Simulation summary

crystal; symmetry; case; method; 50% quantile of the κL-weighted phonon frequency distribution [cm^-1]; 90% quantile of the κL-weighted phonon frequency distribution [cm^-1]
Ir2Al9; P21/c; for T = 300 K; r2SCAN; 64; 119
Ba4AgAuO6; Cmcm; for T = 300 K; r2SCAN; 43; 127
CsCuS4; P212121; for T = 300 K; r2SCAN+rVV10; 33; 87
Ca2GaSbO6; P21/c; for T = 300 K; r2SCAN; 87; 237
NiAlCr4S8; F-43m; for T = 300 K; r2SCAN; 61; 142
Mg2SiSe4; I-42m; at 300 K; r2SCAN+rVV10; 39; 114
KErS2; R-3m; at 300 K; r2SCAN+rVV10; 64; 126
CaAs2O6; P63/mcm; at 600 K; r2SCAN; 98; 351
Cs4Co3F10; P-1; for T = 300 K; r2SCAN+U; 29; 148
ZnInMoO4; Imma; at 300 K; r2SCAN+U; 55; 137
Y2CuAuO4; P-6m2; for T = 600 K; r2SCAN; 50; 196
pseudobrookite iron(III) titanate; -; for T = 600 K; r2SCAN+U; 71; 264
LiCdBO3; P-6; at 600 K; r2SCAN; 58; 240
SrI2; Pnma; at 300 K; r2SCAN+rVV10; 22; 62
TlCuAsO4; C2/c; for T = 600 K; r2SCAN; 49; 387
BaMnP2S8; P-3; for T = 600 K; r2SCAN; 44; 213
MnTaO4; C2/m; at 600 K; r2SCAN+U; 65; 257
Y2WO6 (yttrium oxytungstate); P212121; for T = 300 K; r2SCAN; 49; 109
Ca2GeBr6; P-31m; at 300 K; r2SCAN+rVV10; 33; 76
Ba6PdS5; C2/m; at 300 K; r2SCAN+rVV10; 34; 75
LaFeAsO; P4/nmm; at 300 K; r2SCAN; 64; 243
MgCd4Te5; I-4m2; for T = 300 K; r2SCAN+rVV10; 23; 61
phe-beryllium phosphorus nitride; -; for T = 300 K; r2SCAN; 123; 252
MnCrGeO6; P42nm; for T = 300 K; r2SCAN+U; 114; 263
LiCa2SiN3; P21/c; at 600 K; r2SCAN; 68; 311
CaMg2SbAs; P3m1; at 600 K; r2SCAN+rVV10; 53; 121
LiSrAs; Pnma; for T = 300 K; r2SCAN; 60; 119
KNaGdTaO5; P4/nmm; for T = 300 K; r2SCAN; 46; 282
MnSi(BO3)2; R-3; for T = 300 K; r2SCAN+U; 114; 358
Mg2Rh3O8; C2/m; for T = 300 K; r2SCAN; 80; 179
Fe6Ga5; C2/m; for T = 600 K; r2SCAN; 51; 168
Al2WO6; P42/mnm; for T = 600 K; r2SCAN; 89; 329